Simulation summary

crystal, symmetry, system, measured, method, remark, result
LiCuPu2O8, Cmmm, -, -, r2SCAN, -, density of states at the Fermi level with spin-orbit coupling 0.05 per eV per atom
orthorhombic YRhGe₂, #71, -, -, r2SCAN, -, unscreened free-electron (Drude) plasma energy 3.26 eV; smallest eigenvalue of the unscreened plasma frequency tensor 1.93 eV; position of the lowest plasmon resonance 17.12 eV; solar absorptance α_s (opaque) 49 %; luminous transmittance of a 10 nm thick film 27 %; spectral width of the indefinite-permittivity range 0.00 eV
rhombohedral RaMoF₆, #166, -, -, mBJ, -, total magnetic moment per atom 0.2 μ_B/atom
hexagonal LiNdGe, #189, positive charge carriers (holes), -, HSE06, -, "S (600 K, doping 1e+18 cm⁻³) -38 μV K⁻¹; S (600 K, doping 1e+20 cm⁻³) 82 μV K⁻¹; S (600 K, doping 1e+21 cm⁻³) 94 μV K⁻¹"
Ti/Ge(110) Schottky junction, -, -, Ti on Ge: Schottky barrier for electrons = 0.56 eV (n-type), r2SCAN with HSE06 band edges, -, φ_Bn 0.53 eV; φ_Bp 0.13 eV
CeCrBO5, C2/c, -, -, r2SCAN+U, -, formation enthalpy -2.9 eV atom⁻¹
orthorhombic InSnF₅, #71, -, -, r2SCAN, -, elastic tensor component C44 2.2 GPa; elastic tensor component C55 5.8 GPa; elastic tensor component C66 21.6 GPa
"C2/m Ni3Sn4(100) on I41/amd HfSiO4(101), fit 2", -, -, -, r2SCAN+rVV10, this method failed a lab check: work of separation, separation work 1.43 J/m2